Simulation summary

Q: What does r²SCAN give for the (100) surface of orthorhombic Ga2BN2P in Imm2 (d_slab = 8.0 Å)?
A: The surface EA is 3.86 eV.

Task: estimate the GFN1-xTB (tight binding) result for tetragonal gallium aluminum arsenide (GaAl2As3) in I-4m2 ((110) in-plane biaxial strain of +2.4%).
Answer: mean atomic volume 22.9 Å³ per atom

Q: What does r²SCAN give for monoclinic La3Ni intermetallic in P21/m?
A: The net magnetization is 0.08 μB per atom.

Task: estimate the r²SCAN+rVV10 result for the (110) surface of orthorhombic BaScAgS2Se in Cmcm (d_slab = 11.5 Å).
Answer: E_vac − E_VBM 4.76 eV

Task: estimate the PET-OMat-S (machine-learned potential) result for orthorhombic Y2Ni2Ga intermetallic in Immm.
Answer: minimum optical phonon frequency ω_min at the Γ point (imaginary modes negative) 117.6 cm⁻¹

Task: estimate the r²SCAN result for orthorhombic calcium zinc silicide (Ca3Zn9Si2) in Immm.
Answer: calculated band gap 0.00 eV

Q: What does HSE12s give for monoclinic calcium iron copper oxide (Ca3FeCu2O6) in C2/m (remark: doubtful)?
A: The calculated band gap is 1.35 eV.

Q: What does r²SCAN give for the (101) surface of tetragonal Ta4IrCo intermetallic in P4/mcc (d_slab = 7.8 Å)?
A: The surface formation energy is 2.82 J/m2.